Cl–Si–O–Si–Cl dimers at −1% strain / Quantum ESPRESSO (PBE, equivalent core) / O 1s shift -0.70 eV / Si 2p shift of the left atom 1.69 eV
H3CO–Si–S–Si(O)–OH dimers at +0.5% strain / Quantum ESPRESSO (PBE, equivalent core) / O 1s shift -0.22 eV / Si 2p shift of the left atom 1.31 eV / Si 2p shift of the right atom 1.97 eV
F–Si–S–Si(O)(O)–H dimers at −1% strain / Quantum ESPRESSO (PBE, equivalent core) / O 1s shift -0.40 eV / Si 2p shift of the left atom 1.72 eV
Si–O–Si(NH) dimer capped with fluorine on the left and hydrogen on the right / Quantum ESPRESSO (PBE, equivalent core) / O 1s shift -0.38 eV / Si 2p shift of the right atom 1.40 eV